First-principles data

Crystal & Space group & Theory & Remark & Magnetic moment [μB per formula unit] \\
\hline
Zn3Be4O7 & P63 & r2SCAN meta-GGA & - & 0.00 \\
MnAu & Pm$\bar{3}$m, No. 221 & DFT (PBE) & not the ground state & 3.96 \\
Ti2WFe3 & P4/mmm & PBEsol+SOC & another spin order may be lower & 1.80 \\
Cr4NbN5 & P-6m2 & r2SCAN meta-GGA & - & 0.00 \\
FeSb$_2$ & Pnnm, No. 58 & r²SCAN+rVV10 & - & 1.21 \\
HfNb2C2 & R-3m & DFT-LDA & - & 0.00 \\
Tb$_7$MnBr$_{12}$ & R$\bar{3}$, No. 148 & r²SCAN+rVV10 & 4f moments left out & 0.00 \\
Fe3Sn & P63/mmc & r2SCAN meta-GGA & - & 7.54 \\
Y$_2$Co$_3$RuGe$_4$ & P$\bar{4}$m2, No. 115 & r2SCAN meta-GGA & doubtful; another spin order may be lower & 0.99 \\
Y2FeC4 & Ibam & r2SCAN meta-GGA & - & 0.00 \\
Cu$_3$ZnAsO$_8$ & R$\bar{3}$m, No. 166 & r2SCAN meta-GGA & - & 0.00 \\
La3Al5O12 & Ia-3d & HSE06 hybrid DFT & - & 0.00 \\
Co$_3$Cu & P$\bar{6}$m2, No. 187 & DFT (PBEsol) & another spin order may be lower & 4.54 \\
NaBiTe2 & R-3m & r²SCAN+rVV10 & - & 0.00 \\
ZnZrF$_6$ & P$\bar{3}$1c, No. 163 & DFT (PBE) & - & 0.00 \\
CaBeVN$_3$ & Cc, No. 9 & r2SCAN meta-GGA & - & 0.00 \\